Within r²SCAN, YCuOTe (space group P4/nmm, no. 129) is found to have an electronic contribution to the dielectric constant of 7.96, a lattice contribution to the permittivity ε_latt of 10.4, an index of refraction (n) of 2.82, a birefringence magnitude of 0.197, a reflectance in the transparent region below the gap of 0.227 and an electronic polarisability of 12.4 Å³ per formula unit.